Simulation summary

Al5P4Sb in R3m | GFN1-xTB (tight binding) | cell volume V (hexagonal axes) 661.1 Å³ | number of atoms in the cell 30
LiTlCaO3 in P21/m | r²SCAN | cell volume V (Z = 2) 153.6 Å³
alpha-PbO2-type tin dioxide in Pbcn | MACE-MPA-0 (machine-learned potential) | cell volume V (Z = 4) 147.4 Å³ | volume per atom 12.29 Å³
Al4V2O11 in P321 | r2SCAN+rVV10 | cell volume V (17 atoms) 183.9 Å³ | volume per atom 10.82 Å³
Pb2CdSnTe4 in R3m | r²SCAN | cell volume V (hexagonal axes) 779.2 Å³ | number of atoms in the cell 24 | volume per atom 32.47 Å³
collapsed tetragonal CaFe2As2 in I4/mmm | PBEsol | cell volume V (Z = 2) 158.0 Å³
Sn2Si4C5Ge in P3m1 | rev-vdW-DF2 | cell volume V (Z = 1) 167.9 Å³ | volume per atom 13.99 Å³
3R-copper gallium oxide | PBEsol | cell volume V (hexagonal axes) 131.3 Å³ | number of atoms in the cell 12
ScCo2Si2 in I4/mmm | PBE | cell volume V 136.6 Å³ | number of formula units Z 2 | volume per atom 13.66 Å³
Pd4CoNiIn6 in I4/mmm | SevenNet-0 (machine-learned potential) | cell volume V (Z = 2) 409.4 Å³
Mn6Be7 in R-3m | r²SCAN | cell volume V (hexagonal axes) 390.0 Å³ | number of atoms in the cell 39 | volume per atom 10.00 Å³
PbGa2O4 in Ama2 | PBEsol | cell volume V 421.4 Å³ | number of atoms in the cell 28
NaLiGa4 in P6/mmm | r²SCAN | cell volume V 114.5 Å³ | number of formula units Z 1
HfZr2IrAg2Al3 in Amm2 | r²SCAN | cell volume V 326.7 Å³ | number of atoms in the cell 18
B19 MgCd | PBE | cell volume V 86.52 Å³ | number of formula units Z 2 | volume per atom 21.63 Å³
AlCu in P4/mmm | PET-OMat-S (machine-learned potential) | cell volume V (2 atoms) 26.68 Å³
Sr4N2HCl in R-3m | HSE06 | cell volume V (hexagonal axes) 513.8 Å³ | number of atoms in the cell 24 | volume per atom 21.41 Å³
Ti2Nb2VN5 in P3m1 | PET-OMAD-S (machine-learned potential) | cell volume V (Z = 1) 97.51 Å³ | volume per atom 9.751 Å³
NbTa2O6 in P-3m1 | PBE | cell volume V (Z = 1) 93.44 Å³
Pb2TlTaO6 in Fm-3m | SevenNet-l3i5 (machine-learned potential) | cell volume V 598.2 Å³ | number of formula units Z 4
SbSeI in Pnma | PBE | cell volume V 435.1 Å³ | number of atoms in the cell 12 | volume per atom 36.26 Å³
Zn9Al2Ga in P-1 | HSE06 | cell volume V 189.3 Å³ | number of atoms in the cell 12
NaCaAlF6 in P-6c2 | r²SCAN | cell volume V (18 atoms) 230.8 Å³ | volume per atom 12.82 Å³
SrAlN in P4/nmm | MACE-MPA-0 (machine-learned potential) | cell volume V 113.1 Å³ | number of formula units Z 2
Ta7Se2S in C2/m | r2SCAN+rVV10 | cell volume V 1440 Å³ | number of formula units Z 8 | volume per atom 18.00 Å³
Co2V4O13 in C2/m | r2SCAN+U | cell volume V 473.9 Å³ | number of formula units Z 2 | volume per atom 12.47 Å³
Lu2SF4 in R-3m | r2SCAN+rVV10 | cell volume V (hexagonal axes) 270.9 Å³ | number of atoms in the cell 21
La2SiH2 in P-3m1 | r²SCAN | cell volume V 111.1 Å³ | number of atoms in the cell 5
TaNi2Ir in Cmcm | r²SCAN | cell volume V 207.8 Å³ | number of atoms in the cell 16
Ti2AuZnSb3 in C2 | r2SCAN+rVV10 | cell volume V (112 atoms) 2250 Å³ | volume per atom 20.09 Å³
SbBr3 (antimony tribromide) in C2/m | LDA | cell volume V (16 atoms) 496.9 Å³
Au2AgCu in Immm | PBEsol | cell volume V (Z = 2) 124.5 Å³